{"formula": "trigonal intermetallic Fe7Al2 (11-20)", "sg": "P-3m1", "case": "outermost layer Fe7Al2, subsurface Fe7Al2", "xc": "r2SCAN", "surface energy γ [J m-2]": 2.3}
{"formula": "Ge4SiS6", "sg": "Cc", "xc": "r²SCAN+rVV10 and r²SCAN", "maximum thickness-shear electromechanical coupling coefficient k² [%]": 9.3, "highest transverse thin-film piezoelectric coefficient e31,f [C m⁻²]": 0.40, "maximum energy harvesting figure of merit [GPa]": 1.6}
{"formula": "SrCaHf2O6", "sg": "Imm2", "xc": "r2SCAN", "DOS effective mass md* of the conduction band [mₑ]": 0.79, "Nc at 300 K [per cm³]": 1.8e+19, "energy distance from the lowest conduction band to the next [eV]": 0.25, "hole effective mass mh* [mₑ]": 1.7, "mdh* [mₑ]": 2.1, "effective density of states in the valence band at 300 K [per cm³]": 7.4e+19}
{"formula": "tetragonal Zr3GeO8 (001) covered by cubic ErSb (100)", "xc": "r²SCAN+rVV10", "remark": "this method failed a lab check: work of separation", "work of interfacial separation [J m-2]": 1.28}
{"formula": "orthorhombic Ge3Si2C3", "sg": "Fmm2", "xc": "HSE06", "theoretical minimum direct energy gap [eV]": 1.020}
{"formula": "La2NiGe2", "sg": "C2/m", "xc": "r2SCAN", "elastic tensor component C11 [GPa]": 94.4, "elastic tensor component C12 [GPa]": 46.0, "elastic tensor component C13 [GPa]": 40.6, "elastic tensor component C22 [GPa]": 127, "elastic tensor component C23 [GPa]": 48.2, "elastic tensor component C33 [GPa]": 127}
{"formula": "monoclinic C10H15N5O4", "sg": "P21", "xc": "r²SCAN+rVV10", "K/μ": 2.43, "speed of longitudinal sound waves [km/s]": 4.30, "speed of sound (transverse waves) [km/s]": 2.22, "average sound velocity [km/s]": 2.48, "Debye temperature θD [K]": 367, "minimum lattice thermal conductivity κ_min [W/m-K]": 1.2}
{"formula": "hexagonal intermetallic SrIn2Bi2", "sg": "P63/mmc", "xc": "r²SCAN+rVV10", "volume per atom [Å³ per atom]": 36}
{"formula": "monoclinic potassium platinum fluoride K2PtF8", "sg": "C2/m", "xc": "r2SCAN", "closest Pt–F contact distance [Å]": 1.87, "first-neighbor distance r(F–F) [Å]": 1.98, "closest K–F contact distance [Å]": 2.60}
{"formula": "tetragonal copper gallium iodide CuGaI4", "sg": "I-4", "xc": "r²SCAN and r²SCAN+rVV10", "refractive index for light polarized perpendicular to the c axis": 2.170, "refractive index for polarisation parallel to the c-axis": 2.275}
{"formula": "substitutional B impurity (Ge or Si site) at the Ge-on-Si(110) interface", "case": "1.59×10¹⁴ per cm²", "xc": "HSE06", "dopant segregation energy (interface minus Si bulk) [eV]": -0.47, "dopant segregation energy (interface minus Ge bulk) [eV]": 0.14, "transfer energy from bulk Si to bulk Ge [eV]": -0.61}
{"formula": "triclinic Ni3OF5", "sg": "P1", "xc": "r²SCAN+U", "energy above the ground-state hull [meV/atom]": 68, "volumetric mass density [g/cm^3]": 4.81}
{"formula": "C21H25NO6", "sg": "P1", "xc": "r²SCAN+rVV10", "ΔHf [eV/atom]": -0.3}
{"formula": "orthorhombic gallium tin oxide Ga4SnO7", "sg": "Pmn21", "case": "Sb_Sn defect", "xc": "HSE06", "remark": "further charges may be stable", "(0/+1) charge transition level above the VBM [eV]": 3.17, "(0/+1) charge transition level below the CBM [eV]": 0.73, "(-1/0) charge transition level above the VBM [eV]": 3.28, "(-1/0) charge transition level below the CBM [eV]": 0.62}
{"formula": "K5SrTaP4", "sg": "Cc", "xc": "r²SCAN+rVV10", "principal component of the electric field gradient at the strontium site [×10²¹ V/m²]": -6.44, "quadrupole asymmetry parameter for strontium": 0.51, "absolute value of eQV_zz/h at the strontium nucleus [MHz]": 47.5, "highest Sr NQR frequency [MHz]": 7.74, "principal component of the electric field gradient at the tantalum site [×10²¹ V/m²]": 3.70, "quadrupole asymmetry parameter for tantalum": 0.73}
{"formula": "Na7Cd", "sg": "Fm-3m", "xc": "isotropic Eliashberg theory in r²SCAN", "superconducting critical temperature Tc (isotropic Migdal–Eliashberg, r2SCAN, with any spin–orbit coupling correction) [K]": 0.3}